Simulation summary

r²SCAN run on AgCr4SnSe8 [F-43m], T = 300 K finished: median mean free path (MFP) of heat-conducting phonons = 59 nm, median phonon group velocity (heat-carrying modes) = 1.8 km s⁻¹, thermal-conductivity-weighted median phonon lifetime = 24 ps
r2SCAN+rVV10 run on Cu2CdGeTe2Se2 [C2] finished: B0 = 60 GPa
GLLB-SC run on Si3P2H6 [I213] finished: computed minimum direct gap minus fundamental gap from GLLB-SC = 0.07 eV
r2SCAN and r2SCAN+rVV10 run on AgCN4H4 [P-1] finished: static dielectric constant κ = 7